Computed values

When rock-salt zirconium carbide (Fm3̄m) is calculated with PBE, the unit cell volume is 104.4 Å³, the number of formula units Z is 4 and the volume per atom is 13.05 Å³.

We ran PET-OMat-S (machine-learned potential) on MgTaRh2 (I4/mmm) and found that its unit cell volume (8 atoms) is 124.4 Å³.

When zinc-blende mercury telluride is calculated with PET-MAD-S 1.6 (machine-learned potential), the unit cell volume is 284.8 Å³, the number of atoms in the cell is 8 and the volume per atom is 35.60 Å³.

We ran SevenNet-0 (machine-learned potential) on GeLaMn₂Si (I4mm) and found that its unit cell volume (10 atoms) is 176.8 Å³.

When Br₃Cl₄Nb₃Se (P3m1) is calculated with r2SCAN+rVV10, the unit cell volume (11 atoms) is 265.4 Å³.

We ran r²SCAN on Be₄Si₁₉Sr₄ (I4̄3m) and found that its unit cell volume (54 atoms) is 1011 Å³.

When Mn₄Ni₃Pt (I4/mmm) is calculated with r²SCAN, the unit cell volume (Z = 2) is 203.0 Å³ and the volume per atom is 12.69 Å³.

We ran rev-vdW-DF2 on Li3SnGe2 (Cmcm) and found that its unit cell volume is 451.2 Å³ and its number of atoms in the cell is 24.

We ran r²SCAN on Ca3CdSe3S (Pm-3m) and found that its unit cell volume is 197.3 Å³ and its number of formula units Z is 1.

When CaOs2O6 (P-31m) is calculated with r²SCAN, the unit cell volume (Z = 1) is 116.7 Å³.

We ran r²SCAN on CrRhPt4 (Fddd) and found that its unit cell volume (Z = 8) is 707.0 Å³ and its volume per atom is 14.73 Å³.

When GaInTi₂ (P4/mmm) is calculated with WC, the unit cell volume is 67.93 Å³, the number of atoms in the cell is 4 and the volume per atom is 16.98 Å³.

When SrLaO2Br (Cmcm) is calculated with r2SCAN+D3, the unit cell volume (20 atoms) is 447.0 Å³.

When RhTa₂ (I4/mcm) is calculated with PBEsol, the unit cell volume (12 atoms) is 200.4 Å³.

When K₄LiPa₃Te₈ (R3̄m) is calculated with r2SCAN+rVV10, the unit cell volume (hexagonal axes, 48 atoms) is 1698 Å³.

We ran PBEsol on C₅Nb₂Ta₂ (Cm) and found that its unit cell volume (Z = 2) is 213.1 Å³ and its volume per atom is 11.84 Å³.

We ran SevenNet-0 (machine-learned potential) on RuGe (Pm-3m) and found that its unit cell volume is 28.69 Å³ and its number of atoms in the cell is 2.

We ran rev-vdW-DF2 on Cu₂S₃SeV (Cm) and found that its unit cell volume (14 atoms) is 295.3 Å³.

We ran PBEsol on GePb₄S₄Se (R3m) and found that its unit cell volume (hexagonal axes) is 744.9 Å³, its number of formula units Z is 3 and its volume per atom is 24.83 Å³.

When CNTa₂ (P4/mmm) is calculated with r²SCAN, the unit cell volume (Z = 1) is 43.44 Å³.

We ran vdW-DF3-opt1 on CdHg₃S₃Te (R3m) and found that its unit cell volume (hexagonal axes) is 669.3 Å³, its number of atoms in the cell is 24 and its volume per atom is 27.89 Å³.

When Ag4SnBi (F-43m) is calculated with LDA, the unit cell volume (24 atoms) is 480.5 Å³.

We ran MACE-MPA-0 (machine-learned potential) on MgO₂Zn (Cm) and found that its unit cell volume (16 atoms) is 196.0 Å³.

We ran PBE on SnSi3 (R3m) and found that its unit cell volume (hexagonal axes, 12 atoms) is 289.8 Å³.